Computed values

formula, symmetry, system, functional, computed band gap [eV]
PbZrO3, P21/m, +1.2% uniaxial strain along [010], r2SCAN, 3.32